Simulation summary

[r²SCAN+U] Bi2NiO6Zr (space group #14): electrons per atom (filled shells, Bi 6s) = 1.8, band centre from the valence band top (filled shells, Bi 6s) = -8.27 eV, electrons per atom (filled shells, Bi 6p) = 1.3, band centre from the valence band top (filled shells, Bi 6p) = -3.97 eV, electrons per atom (filled shells, Ni 3d) = 8.2, band centre from the valence band top (filled shells, Ni 3d) = -2.88 eV
[r²SCAN+U] Ca2CrO6Ti (space group #14): elastic constant (C11) = 323 GPa, elastic constant (C12) = 137 GPa, elastic constant (C13) = 121 GPa, elastic constant (C22) = 320 GPa, elastic constant (C23) = 110 GPa, elastic constant (C33) = 362 GPa
[HSE06 + SOC] BaCaP2Zn (space group #36): undoped conductivity over relaxation time (600 K) = 5.2e-05 ×10¹⁸ per Ω m s, undoped conductivity over relaxation time (900 K) = 0.0045 ×10¹⁸ per Ω m s
[r²SCAN] CuPt-ordered AsGa2P: mean electron mass = 0.13 electron masses